Calculated properties

## monoclinic Ti7WSi5Ge3 (Pm), neutral point defect v_{Ti} (site 6 of 7), 32-atom cell
PBEsol results
average outward displacement of the defect's nearest neighbors: -0.049 Å
maximum host-atom displacement Δr_max: 0.203 Å

## La8As3Se5 (R-3m), neutral Se vacancy (site 1 of 3), 32-atom cell
r2SCAN results
average outward displacement of the defect's nearest neighbors: 0.004 Å
maximum host-atom displacement Δr_max: 0.034 Å

## NbCoTe2 (P3m1), neutral Te vacancy (4-fold site), 36-atom cell
r²SCAN+rVV10 results
average outward displacement of the defect's nearest neighbors: -0.028 Å
maximum host-atom displacement Δr_max: 0.078 Å

## cubic Ag16Ca6N (Im-3m), neutral point defect v_{Ag} (6-fold site), 46-atom cell
r2SCAN results
average outward displacement of the defect's nearest neighbors: -0.079 Å
maximum host-atom displacement Δr_max: 0.084 Å